First-principles data

formula; symmetry; case; method; remark; result; measured
R-3m PtCoO2(01-12) on P42/ncm AuBr(001); -; -; r2SCAN+rVV10 with HSE06 band edges; this method failed a lab check: a barrier's change between two metals on one substrate; "Schottky barrier to the conduction band 1.36 eV; Schottky barrier to the valence band 1.14 eV"; -
BaMg₃Sn₂; C2/m; at a temperature of 300 K; r2SCAN; -; "frequency at which the normalised accumulated lattice thermal conductivity for 100 nm crystallites reaches 50% 47 cm-1; frequency at which the normalised accumulated lattice thermal conductivity for 100 nm crystallites reaches 90% 83 cm-1"; -
Ca₄Pt; Cmce; -; r2SCAN+rVV10; -; "interband part of Im ε(ω) at a photon energy of 3 eV 2.1; interband part of Im ε(ω) at a photon energy of 5 eV 2.9"; -
C₈H₆AgF₆N₄P; Fdd2; -; r2SCAN+rVV10; -; density 2.43 g/cm³; -
Zr2MnGa8; P4/mmm; -; r2SCAN; metallic, and in good metals electrons carry most of the heat; "B/G ratio 2.11; vl 4.75 km s⁻¹; shear sound velocity 2.56 km s⁻¹; average acoustic velocity 2.86 km s⁻¹; Debye temperature (ΘD) 333 K; κL,min 0.84 W/(m·K)"; -
Rb₃Sr₂RhO₆; C2/m; -; r2SCAN; -; "energy above the hull (EAH) 31 meV atom⁻¹; atomisation energy per atom 4.14 eV/atom; density 5.11 g/cm³"; -
cubic yttrium sesquioxide; Ia-3; hydrogen-nitrogen pair (Hᵢ–N_O); r2SCAN; -; "(4+/3+) level relative to the valence band maximum 0.23 eV; (3+/0) level relative to the valence band maximum 0.41 eV; (0/2-) level relative to the valence band maximum 3.71 eV"; -
Ba7Sr5Mo4N16; P21; -; r2SCAN; -; electron band mass 1.20 m₀; -
amorphous Si54Al25B14Ti7 oxide; -; -; r2SCAN+rVV10; a learned potential made the glass; "minimum thermal conductivity at room temperature (Cahill-Pohl model) 1.1 W/(m·K); Cahill–Pohl κ_min in the high-temperature limit 1.2 W/(m·K); longitudinal acoustic (LA) sound velocity vLA 5.90 km s⁻¹; shear wave speed 3.43 km s⁻¹"; -
InGaAl₂N₄; I-42m; biaxially strained by +2.4% in the (001) plane, cell otherwise fixed; PBEsol; -; minimum optical phonon frequency ω_min at the Γ point (imaginary modes negative) 167.0 cm-1; -
NaH₂PO₄·H₂O; Pna2₁; -; r2SCAN; -; "ion-clamped dielectric constant 2.20; ε_ionic 2.96; refractive index 1.48; birefringence Δn 0.033; electronic zero-frequency reflectivity R(0) 0.038; optical polarizability 7.42 Å³ per formula unit"; "refractive index = 1.4852 (at 589 nm, anisotropic crystal); NaPO3(H2O)2 (triclinic): size of the birefringence = 0.009 (at 589 nm)"
Sc₂PSe; R-3m; -; r2SCAN; -; "mean Bader basin volume V_Bader of Sc 10.9 Å^3; mean Bader basin volume V_Bader of P 27.4 Å^3; mean Bader basin volume V_Bader of Se 29.1 Å^3"; -
TaMoN; P4/nmm; dilute B solute on N's site; r2SCAN; -; "ΔH_sol at saturation 0.89 eV; volume change 3.3 Å³ per solute atom"; -
C₁₆H₁₆N₄OS; P-1; -; r2SCAN+rVV10; -; "S quadrupolar coupling magnitude 35.7 MHz; highest pure quadrupole resonance frequency of sulfur 18.9 MHz"; -
K3YV2O8; P-3m1; -; HSE06; -; calculated energy gap 4.98 eV; -
FeAlO₄; P2₁/c; -; BEEF-vdW; not the ground state; magnetic moment 0.50 μ_B/atom; -
Bi₂Si₃O₉; P6₃/m; -; HSE06; -; "calculated Eg (direct) 5.27 eV; density 5.45 g/cm³; energy relative to competing phases 6 meV atom⁻¹"; -
ScRhO₃; P2₁/c; -; r2SCAN; -; "B/G ratio 2.72; vl 7.17 km s⁻¹; shear sound velocity 3.56 km s⁻¹; average acoustic velocity 4.00 km s⁻¹; Debye temperature (ΘD) 545 K; κL,min 1.7 W/(m·K)"; -
(N2H6)(AsF3)F2; Ama2; -; r2SCAN+rVV10; -; "electric field gradient Vzz at As -27.1 ×10²¹ V/m²; As quadrupolar asymmetry parameter ηQ 0.07; As quadrupolar coupling magnitude 204 MHz; highest pure quadrupole resonance frequency of arsenic 102 MHz; electric field gradient Vzz at N 8.75 ×10²¹ V/m²; N quadrupolar asymmetry parameter ηQ 0.07"; -
cubic calcium difluoride; -; hydrogen-lanthanum pair (Hᵢ–La_Ca); HSE06; the host may rearrange around La_Ca–H_i(-1); "(0/-) level relative to the valence band maximum 8.90 eV; (0/-) level's depth below the conduction band minimum 0.55 eV"; -
Zn₃InGa₃; P6₃/mmc; -; r2SCAN; -; "C_abs/V of a small sphere in water (400–700 nm) 4.1 μm²/μm³; C_abs/V of a small sphere in water (700–1350 nm) 1.3 μm²/μm³"; -
SrPdPtIn; R3m; -; r2SCAN; -; "mean net atomic charge of Sr from Bader analysis 1.42 e; mean net atomic charge of Pd from Bader analysis -0.70 e; mean net atomic charge of Pt from Bader analysis -1.19 e; mean net atomic charge of In from Bader analysis 0.46 e"; -
Sc₅MgZn₄; P4/mmm; -; r2SCAN; -; "occupation n_3d per Sc atom 2.1; occupied Sc 3d band centre relative to EF -1.46 eV; occupation n_3d per Zn atom 9.9; occupied Zn 3d band centre relative to EF -7.25 eV"; -
Cu2InAlSe4; I-42m; Mg on In's site; r2SCAN with HSE06 band edges; -; "(0/-) level relative to the valence band maximum 0.08 eV; (0/-) level's depth below the conduction band minimum 1.10 eV"; -